First-principles data

the Ti-Nb-Al compound Ti2NbAl3 (#164) was studied in DFT-r2SCAN, where its unit cell volume (Z = 1) equals 98.07 Å³ and its volume per atom equals 16.35 Å³.